{"formula": "monoclinic Ag2HgSiSe3S", "sg": "Cm", "xc": "r2SCAN + spin-orbit coupling", "remark": "The undoped crystal's own electrons and holes change the coefficient by 10 μV/K or more up to 10¹⁸ per cm³ at 600 K and up to 10¹⁹ at 900 K, and the second set's often at heavier doping and lower temperature too. Those values, of which some even have their sign reversed, hang on the gap, and on giving electrons and holes the same relaxation time. r2SCAN usually makes a gap too narrow. HSE06 gives these bands a gap of 1.21 eV", "σ/τ at zero doping and T = 600 K [×10¹⁸ per Ω m s]": 0.0083, "σ/τ at zero doping and T = 900 K [×10¹⁸ per Ω m s]": 0.13}
{"formula": "cubic antiperovskite Ca3GeO", "sg": "Pm-3m", "xc": "r2SCAN + spin-orbit coupling", "remark": "The undoped crystal's own electrons and holes change the coefficient by 10 μV/K or more up to 10¹⁹ per cm³ at 600 K and up to 10¹⁹ at 900 K, and the second set's often at heavier doping and lower temperature too. Those values hang on the gap, and on giving electrons and holes the same relaxation time. r2SCAN usually makes a gap too narrow. HSE06 gives these bands a gap of 0.44 eV", "σ/τ at zero doping and T = 300 K [×10¹⁸ per Ω m s]": 0.035, "σ/τ at zero doping and T = 600 K [×10¹⁸ per Ω m s]": 0.58, "σ/τ at zero doping and T = 900 K [×10¹⁸ per Ω m s]": 2.0}
{"formula": "Sr6Se5", "sg": "C2/m", "xc": "r2SCAN + spin-orbit coupling", "remark": "The undoped crystal's own electrons and holes change the coefficient by 10 μV/K or more up to 10¹⁸ per cm³ at 300 K, up to 10²⁰ at 600 K and up to 10²⁰ at 900 K, and the second set's often at heavier doping and lower temperature too. Those values, of which some even have their sign reversed, hang on the gap, and on giving electrons and holes the same relaxation time. r2SCAN usually makes a gap too narrow. HSE06 gives these bands a gap of 0.71 eV", "σ/τ at zero doping and T = 300 K [×10¹⁸ per Ω m s]": 0.0020, "σ/τ at zero doping and T = 600 K [×10¹⁸ per Ω m s]": 0.31, "σ/τ at zero doping and T = 900 K [×10¹⁸ per Ω m s]": 1.9}
{"formula": "monoclinic Bi4Se5S", "sg": "C2/m", "xc": "r2SCAN + spin-orbit coupling", "remark": "The undoped crystal's own electrons and holes change the coefficient by 10 μV/K or more up to 10²⁰ per cm³ at 300 K, up to 10²¹ at 600 K and up to 10²¹ at 900 K, and the second set's often at heavier doping and lower temperature too. Those values, of which some even have their sign reversed, hang on the overlap, and on giving electrons and holes the same relaxation time. r2SCAN can close a real gap. HSE06 gives these bands a gap of 0.07 eV", "largest principal value of the undoped σ/τ tensor at 300 K [×10¹⁸ per Ω m s]": 7.6, "largest principal value of the undoped σ/τ tensor at 600 K [×10¹⁸ per Ω m s]": 17, "largest principal value of the undoped σ/τ tensor at 900 K [×10¹⁸ per Ω m s]": 27, "second-largest eigenvalue of the σ/τ tensor at zero doping and 300 K [×10¹⁸ per Ω m s]": 4.0, "second-largest eigenvalue of the σ/τ tensor at zero doping and 600 K [×10¹⁸ per Ω m s]": 11, "second-largest eigenvalue of the σ/τ tensor at zero doping and 900 K [×10¹⁸ per Ω m s]": 20}
{"formula": "orthorhombic AgBiZnO4", "sg": "Imma", "xc": "HSE06 + spin-orbit coupling", "σ/τ at zero doping and T = 300 K [×10¹⁸ per Ω m s]": 0.0041, "σ/τ at zero doping and T = 600 K [×10¹⁸ per Ω m s]": 0.38, "σ/τ at zero doping and T = 900 K [×10¹⁸ per Ω m s]": 1.9}
{"formula": "triclinic Fe(C4H4N8)(SCN)2·2H2O", "sg": "P-1", "xc": "r2SCAN + spin-orbit coupling", "remark": "The undoped crystal's own electrons and holes change the coefficient by 10 μV/K or more up to 10¹⁹ per cm³ at 600 K and up to 10²⁰ at 900 K, and the second set's often at heavier doping and lower temperature too. Those values hang on the gap, and on giving electrons and holes the same relaxation time. r2SCAN usually makes a gap too narrow; The holes are so heavy that they may hop rather than move in bands, which the calculation assumes", "σ/τ at zero doping and T = 600 K [×10¹⁸ per Ω m s]": 0.012, "σ/τ at zero doping and T = 900 K [×10¹⁸ per Ω m s]": 0.12}
{"formula": "hexagonal GeNb3S6", "sg": "P63/mcm", "xc": "HSE06 + spin-orbit coupling", "intrinsic electrical conductivity in the a direction divided by the relaxation time at 300 K [×10¹⁸ per Ω m s]": 200, "intrinsic electrical conductivity in the a direction divided by the relaxation time at 600 K [×10¹⁸ per Ω m s]": 190, "intrinsic electrical conductivity in the a direction divided by the relaxation time at 900 K [×10¹⁸ per Ω m s]": 190, "undoped electrical conductivity over relaxation time along the c axis at 300 K [×10¹⁸ per Ω m s]": 8.7, "undoped electrical conductivity over relaxation time along the c axis at 600 K [×10¹⁸ per Ω m s]": 8.9, "undoped electrical conductivity over relaxation time along the c axis at 900 K [×10¹⁸ per Ω m s]": 9.4}
{"formula": "monoclinic Ag2CdSiSe3S", "sg": "Cm", "xc": "HSE06 + spin-orbit coupling", "σ/τ at zero doping and T = 900 K [×10¹⁸ per Ω m s]": 0.00051}
{"formula": "tetragonal BiCuOSe", "sg": "P4/nmm", "xc": "r2SCAN + spin-orbit coupling", "remark": "The undoped crystal's own electrons and holes change the coefficient by 10 μV/K or more up to 10¹⁸ per cm³ at 300 K, up to 10²⁰ at 600 K and up to 10²⁰ at 900 K, and the second set's often at heavier doping and lower temperature too. Those values, of which some even have their sign reversed, hang on the gap, and on giving electrons and holes the same relaxation time. r2SCAN usually makes a gap too narrow. HSE06 gives these bands a gap of 0.72 eV", "σ/τ at zero doping and T = 300 K [×10¹⁸ per Ω m s]": 0.043, "σ/τ at zero doping and T = 600 K [×10¹⁸ per Ω m s]": 0.96, "σ/τ at zero doping and T = 900 K [×10¹⁸ per Ω m s]": 3.4}
{"formula": "orthorhombic Ba2PdH4", "sg": "Pnma", "xc": "r2SCAN + spin-orbit coupling", "σ/τ at zero doping and T = 900 K [×10¹⁸ per Ω m s]": 0.00016}
{"formula": "B20 PdAl", "xc": "HSE06 + spin-orbit coupling", "σ/τ at zero doping and T = 300 K [×10¹⁸ per Ω m s]": 390, "σ/τ at zero doping and T = 600 K [×10¹⁸ per Ω m s]": 390, "σ/τ at zero doping and T = 900 K [×10¹⁸ per Ω m s]": 400}
{"formula": "orthorhombic BaSrMgP2", "sg": "Cmc21", "xc": "HSE06 + spin-orbit coupling", "σ/τ at zero doping and T = 900 K [×10¹⁸ per Ω m s]": 8.2e-05}